Calculated properties

formula; space group; case; method; result
tetragonal LaScSn6; P4/mmm; -; r2SCAN; "ratio of absorption cross-section to particle volume for a small sphere suspended in water at wavelengths of 400 to 700 nm 12 μm²/μm³; ratio of absorption cross-section to particle volume for a small sphere suspended in water at wavelengths of 700 to 1350 nm 2.8 μm²/μm³"
perovskite terbium orthochromite; -; at 600 K; r2SCAN+U; "frequency at 50% cumulative lattice thermal conductivity for 100 nm grains 74 cm⁻¹; frequency at 90% cumulative lattice thermal conductivity for 100 nm grains 297 cm⁻¹"